Calculated properties

| compound | space group | functional | result |
|---|---|---|---|
| monoclinic Se4V3 | No. 12 | r2SCAN | conventional cell volume 254.7 Å³; number of formula units Z 2 |
| MnV2O7 | Cmmm | r2SCAN+U | unit-cell volume 779.6 Å³; number of formula units Z 4 |
| Sc2RuSi | Fm-3m | r2SCAN | volume of the conventional unit cell 269.1 Å³; number of formula units Z 4; volume per atom 16.82 Å³ |
| RhSeCl | R3m | r2SCAN+rVV10 | unit-cell volume (hexagonal axes, 9 atoms) 187.5 Å³ |